Computed values

Within r2SCAN, harmonic, at constant volume, As2 O1 Sr4 (No. 139) (element: O) is found to have a harmonic phonon specific heat Cph at 298 K using the r2SCAN functional of 165.9 J/(mol K).
Experiment gives LaSe (Fm-3m) a heat capacity of 11.757 cal/(mol K) (298 K). Within r2SCAN, harmonic, at constant volume, rock-salt LaSe is found to have a harmonic phonon specific heat Cph at 298 K using the r2SCAN functional of 48.4 J/(mol K).
Within r2SCAN, harmonic, at constant volume, C4 Re2 Sc1 W2 (No. 164) is found to have a harmonic phonon specific heat Cph at 298 K using the r2SCAN functional of 162.0 J/(mol K).
Within r2SCAN, harmonic, at constant volume, Ag1 Ca3 Gd1 O16 Pd11 (No. 8) is found to have a harmonic phonon specific heat Cph at 298 K using the r2SCAN functional of 646 J/(mol K).
Within r2SCAN, harmonic, at constant volume, CsNaSnF6 (Pbcn) is found to have a harmonic phonon specific heat Cph at 298 K using the r2SCAN functional of 194.4 J/(mol K).
Within r2SCAN, harmonic, at constant volume, Ga2 La1 (No. 191) is found to have a harmonic phonon specific heat Cph at 298 K using the r2SCAN functional of 72.0 J/(mol K).
V2Mo4N7 (P63mc) was studied in r2SCAN, harmonic, at constant volume, where its harmonic phonon specific heat Cph at 298 K using the r2SCAN functional equals 224 J/(mol K).
B1 Ru1 (No. 187) was studied in r2SCAN, harmonic, at constant volume, where its harmonic phonon specific heat Cph at 298 K using the r2SCAN functional equals 36.8 J/(mol K).
TlBa2Sr2V3O12 (I41/acd) was studied in r2SCAN, harmonic, at constant volume, where its harmonic phonon specific heat Cph at 298 K using the r2SCAN functional equals 392 J/(mol K).
Within r2SCAN+rVV10, harmonic, at constant volume, Ni1 Sn3 Y3 (No. 44) (element: Sn) is found to have a harmonic phonon specific heat Cph at 298 K using the r2SCAN functional of 168.7 J/(mol K).
Within r2SCAN, harmonic, at constant volume, La2 Rh1 (No. 58) is found to have a harmonic phonon specific heat Cph at 298 K using the r2SCAN functional of 73.8 J/(mol K).
Within r2SCAN+rVV10, harmonic, at constant volume, Ge1 Ti2 (No. 189) is found to have a harmonic phonon specific heat Cph at 298 K using the r2SCAN functional of 67.5 J/(mol K).
Within r2SCAN+rVV10, harmonic, at constant volume, Ag1 Ga1 Se3 Zn1 (No. 8) is found to have a harmonic phonon specific heat Cph at 298 K using the r2SCAN functional of 142.2 J/(mol K).
Within r2SCAN, harmonic, at constant volume, Cu6 In1 O8 (No. 225) is found to have a harmonic phonon specific heat Cph at 298 K using the r2SCAN functional of 291 J/(mol K).
Within r2SCAN+rVV10, harmonic, at constant volume, In6WO12 (R-3) is found to have a harmonic phonon specific heat Cph at 298 K using the r2SCAN functional of 370 J/(mol K).
PdAl2 (Fm-3m) was studied in r2SCAN, harmonic, at constant volume, where its harmonic phonon specific heat Cph at 298 K using the r2SCAN functional equals 68.4 J/(mol K).